Fddd TiGe2(010) on I-42d SiO2(101); r2SCAN+rVV10 with HSE06 band edges (remark: this method failed a lab check: a barrier's change between two metals on one substrate); n-type barrier height: 3.64 eV; p-type barrier height: 4.18 eV
Tl(0001) on Li2O(111) (antifluorite structure); r2SCAN+rVV10 with HSE06 band edges; n-type barrier height: 4.83 eV